Calculated properties

orthorhombic ordered TlTe0.5S1.5 (Pnma, No. 62)
functional: r2SCAN+rVV10
phonon contribution to the entropy (T = 50 K): 32.1 J/(mol K)
phonon contribution to the entropy (T = 100 K): 64.8 J/(mol K)
phonon contribution to the entropy (T = 200 K): 108.0 J/(mol K)
phonon contribution to the entropy (T = 298 K): 135.9 J/(mol K)
phonon contribution to the entropy (T = 600 K): 186.9 J/(mol K)
phonon contribution to the entropy (T = 1000 K): 224.7 J/(mol K)

tetragonal Ta3PdAu2 (P4/mmm, No. 123)
functional: PBEsol+DMFT
electronic specific-heat coefficient γ: 9.672 mJ/(mol K²)

tetragonal Sr2RhPt3As4 (P-4m2, No. 115)
functional: DFT-r2SCAN
convex hull distance ΔE_hull: 89 meV atom⁻¹
cohesive energy Ec: 4.60 eV/atom
electronic DOS g(EF): 0.59 per eV per atom
bare linear specific-heat coefficient γb: 14.0 mJ/(mol K²)
D_calc: 9.78 g/cm^3
formation energy per atom including spin-orbit coupling: -0.828 eV/atom

tetragonal Mg5IrAu (P4/mmm, No. 123)
functional: DFT-r2SCAN
convex hull distance ΔE_hull: 51 meV atom⁻¹
cohesive energy Ec: 3.10 eV/atom
electronic DOS g(EF): 0.35 per eV per atom
bare linear specific-heat coefficient γb: 5.81 mJ/(mol K²)
D_calc: 6.34 g/cm^3
formation energy per atom including spin-orbit coupling: -0.364 eV/atom

rhombohedral Y2Ga2Te (R-3m, No. 166)
functional: DFT-r2SCAN
convex hull distance ΔE_hull: 0.0 meV atom⁻¹
cohesive energy Ec: 4.40 eV/atom
electronic DOS g(EF): 0.16 per eV per atom
bare linear specific-heat coefficient γb: 1.90 mJ/(mol K²)
D_calc: 6.07 g/cm^3
formation energy per atom including spin-orbit coupling: -1.159 eV/atom

tetragonal Sc3NiZn2 (P4/mmm, No. 123)
functional: PBEsol+DMFT
electronic specific-heat coefficient γ: 10.848 mJ/(mol K²)

orthorhombic NbRuAs (Pnma, No. 62)
functional: DFT-r2SCAN
convex hull distance ΔE_hull: 45 meV atom⁻¹
cohesive energy Ec: 5.76 eV/atom
electronic DOS g(EF): 0.24 per eV per atom
bare linear specific-heat coefficient γb: 1.71 mJ/(mol K²)
D_calc: 9.72 g/cm^3

monoclinic Ru4Rh2Pt3 (C2/m, No. 12)
functional: DFT-r2SCAN
convex hull distance ΔE_hull: 24 meV atom⁻¹
cohesive energy Ec: 5.91 eV/atom
electronic DOS g(EF): 0.97 per eV per atom
bare linear specific-heat coefficient γb: 20.61 mJ/(mol K²)
D_calc: 15.6 g/cm^3
formation energy per atom including spin-orbit coupling: -0.010 eV/atom

TiCoC (P-62m)
functional: DFT-r2SCAN
convex hull distance ΔE_hull: 220 meV atom⁻¹
cohesive energy Ec: 6.11 eV/atom
electronic DOS g(EF): 0.30 per eV per atom
bare linear specific-heat coefficient γb: 2.10 mJ/(mol K²)
D_calc: 6.87 g/cm^3

La2AsI2 (P-3m1)
functional: r2SCAN+rVV10, harmonic
maximum phonon wavenumber at the r2SCAN level: 189 cm-1
phonon entropy at 298 K calculated with r2SCAN: 224.5 J/(mol K)
ω of the most imaginary phonon mode (vdW-corrected r2SCAN, negative, 0 if absent): 0 cm-1

monoclinic Cs4RuO4 (C2/m, No. 12)
functional: r2SCAN+rVV10
phonon contribution to the entropy (T = 50 K): 63.0 J/(mol K)
phonon contribution to the entropy (T = 100 K): 144.9 J/(mol K)
phonon contribution to the entropy (T = 200 K): 257.4 J/(mol K)
phonon contribution to the entropy (T = 298 K): 333.0 J/(mol K)
phonon contribution to the entropy (T = 600 K): 479.7 J/(mol K)
phonon contribution to the entropy (T = 1000 K): 592.2 J/(mol K)

TaMoCo4Al2 (P4/mmm), -0.75% biaxial strain in the (001) plane
functional: PBEsol+DMFT
electronic specific-heat coefficient γ: 64.448 mJ/(mol K²)

monoclinic NaBr·2H2O (P2_1/c, No. 14)
functional: r2SCAN+rVV10
CV at 50 K: 36.0 J/(mol K)
CV at 100 K: 69.6 J/(mol K)
CV at 200 K: 106.4 J/(mol K)
CV at 298 K: 124.8 J/(mol K)
CV at 600 K: 148.0 J/(mol K)
CV at 1000 K: 162.4 J/(mol K)

orthorhombic Sc2AlSi (Amm2, No. 38)
functional: DFT-r2SCAN
convex hull distance ΔE_hull: 55 meV atom⁻¹
cohesive energy Ec: 4.74 eV/atom
electronic DOS g(EF): 0.58 per eV per atom
bare linear specific-heat coefficient γb: 5.48 mJ/(mol K²)
D_calc: 3.07 g/cm^3

hexagonal Y2O2S
functional: r2SCAN, harmonic
ratio of the frequencies just above and just below the lowest phonon gap in r2SCAN (1 for a gapless spectrum): 1
zero-point vibrational energy (ZPVE) from the r2SCAN meta-GGA: 53.5 meV atom⁻¹
phonon entropy at 298 K calculated with r2SCAN: 109.5 J/(mol K)

orthorhombic MnCoB2 (Pmn2_1, No. 31)
functional: r2SCAN, quasi-harmonic to first order, at constant pressure, with the electrons' part, if any
Cp(300 K) from r2SCAN: 74.8 J/(mol K)

tetragonal HfFe4Zn8 (I4/mmm, No. 139)
functional: DFT-r2SCAN
convex hull distance ΔE_hull: 93 meV atom⁻¹
cohesive energy Ec: 2.84 eV/atom
electronic DOS g(EF): 0.62 per eV per atom
bare linear specific-heat coefficient γb: 19.0 mJ/(mol K²)
D_calc: 8.44 g/cm^3
formation energy per atom including spin-orbit coupling: -0.013 eV/atom

tetragonal Zr6RuPt (I4/mmm, No. 139)
functional: DFT-r2SCAN
convex hull distance ΔE_hull: 82 meV atom⁻¹
cohesive energy Ec: 6.18 eV/atom
electronic DOS g(EF): 1.01 per eV per atom
bare linear specific-heat coefficient γb: 19.04 mJ/(mol K²)
D_calc: 8.57 g/cm^3
formation energy per atom including spin-orbit coupling: -0.410 eV/atom

tetragonal BaZn2Si2 (I4/mmm, No. 139)
functional: DFT-r2SCAN
electronic heat capacity: 0.5 J/(mol K)

monoclinic Y3Pt4Al7 (C2/m, No. 12)
functional: DFT-r2SCAN
convex hull distance ΔE_hull: 23 meV atom⁻¹
cohesive energy Ec: 5.39 eV/atom
electronic DOS g(EF): 0.44 per eV per atom
bare linear specific-heat coefficient γb: 14.4 mJ/(mol K²)
D_calc: 8.04 g/cm^3
formation energy per atom including spin-orbit coupling: -1.080 eV/atom

amorphous Si–B–O–N (23.3 at.% Si, 14.9 at.% B, 47.6 at.% O and 14.2 at.% N)
functional: r2SCAN+rVV10
remark: a learned potential made the glass
vibrational entropy at 300 K: 1.50 k_B per atom
zero-point energy: 116 meV atom⁻¹

orthorhombic MnCo2 (Cmcm, No. 63)
functional: DFT-r2SCAN
convex hull distance ΔE_hull: 16 meV atom⁻¹
cohesive energy Ec: 4.36 eV/atom
electronic DOS g(EF): 0.44 per eV per atom
bare linear specific-heat coefficient γb: 3.12 mJ/(mol K²)
D_calc: 8.17 g/cm^3

orthorhombic YNi2B6 (Immm, No. 71)
functional: DFT-r2SCAN
convex hull distance ΔE_hull: 99 meV atom⁻¹
cohesive energy Ec: 6.01 eV/atom
electronic DOS g(EF): 0.29 per eV per atom
bare linear specific-heat coefficient γb: 6.12 mJ/(mol K²)
D_calc: 5.58 g/cm^3

Mg2PtAg (P4/mmm)
functional: DFT-r2SCAN
convex hull distance ΔE_hull: 26 meV atom⁻¹
cohesive energy Ec: 3.55 eV/atom
electronic DOS g(EF): 0.36 per eV per atom
bare linear specific-heat coefficient γb: 3.40 mJ/(mol K²)
D_calc: 8.70 g/cm^3
formation energy per atom including spin-orbit coupling: -0.536 eV/atom

monoclinic Pd8InSe2 (Cm, No. 8)
functional: DFT-r2SCAN
convex hull distance ΔE_hull: 59 meV atom⁻¹
cohesive energy Ec: 3.94 eV/atom
electronic DOS g(EF): 0.44 per eV per atom
bare linear specific-heat coefficient γb: 11.4 mJ/(mol K²)
D_calc: 10.45 g/cm^3

tetragonal Mg2Rh9Zn (P4/mmm, No. 123)
functional: DFT-r2SCAN
convex hull distance ΔE_hull: 85 meV atom⁻¹
cohesive energy Ec: 4.66 eV/atom
electronic DOS g(EF): 1.11 per eV per atom
bare linear specific-heat coefficient γb: 31.3 mJ/(mol K²)
D_calc: 10.27 g/cm^3

CaNiH3 (Pm-3m)
functional: DFT-r2SCAN
convex hull distance ΔE_hull: 0.0 meV atom⁻¹
cohesive energy Ec: 3.27 eV/atom
electronic DOS g(EF): 0.16 per eV per atom
bare linear specific-heat coefficient γb: 1.90 mJ/(mol K²)
D_calc: 3.94 g/cm^3

amorphous Si–B–O (23.9 at.% Si, 11.3 at.% B and 64.8 at.% O)
functional: r2SCAN+rVV10
remark: a learned potential made the glass
vibrational entropy at 300 K: 1.65 k_B per atom
zero-point energy: 113 meV atom⁻¹

tetragonal Sr2Zn3Al4Si (P-4m2, No. 115)
functional: DFT-r2SCAN
convex hull distance ΔE_hull: 45 meV atom⁻¹
cohesive energy Ec: 3.00 eV/atom
electronic DOS g(EF): 0.28 per eV per atom
bare linear specific-heat coefficient γb: 6.5 mJ/(mol K²)
D_calc: 4.12 g/cm^3

monoclinic Hf6Co5Rh (C2/m, No. 12)
functional: DFT-r2SCAN
convex hull distance ΔE_hull: 91 meV atom⁻¹
cohesive energy Ec: 6.01 eV/atom
electronic DOS g(EF): 0.47 per eV per atom
bare linear specific-heat coefficient γb: 13.2 mJ/(mol K²)
D_calc: 12.69 g/cm^3
formation energy per atom including spin-orbit coupling: -0.421 eV/atom

SrZn2As2 (P-3m1)
functional: DFT-PBEsol
lowest Γ-point phonon frequency excluding acoustic modes (imaginary reported as negative): 57.91 cm-1
average linear thermal expansion coefficient at room temperature: 13.99 ppm/°C
in-plane (⊥ c) coefficient of linear thermal expansion at room temperature: 12.23 ppm/°C
c-axis coefficient of thermal expansion (CTE) at room temperature: 17.52 ppm/°C
Grüneisen γ(300 K): 1.410
Cp(300 K): 121.85 J/(mol K)

tetragonal Ru2Ge3 (I4/mmm, No. 139)
functional: PBEsol+DMFT
electronic specific-heat coefficient γ: 22.940 mJ/(mol K²)
measured: Ru2Ge3 (room-temperature modification, Pbcn): Sommerfeld coefficient 0.145 mJ/(mol K²) (1.5 to 5 K, heat capacity)